| Formula | Symmetry | System | Method | Maximum local spin moment [Bohr magnetons] | Elastic strain energy [meV per atom] | avg. in-plane stress (+ = tension) [GPa] |
|---|---|---|---|---|---|---|
| YCrF₆ | R3̄, rhombohedral | -1.5% biaxial strain in the (0001) plane | GGA-PBEsol | 2.491 | 0.012 | -0.090 |
| FeGaO₄ | I4₁md, tetragonal | -0.8% biaxial strain in the (001) plane | r²SCAN | 2.290 | 1.442 | -3.076 |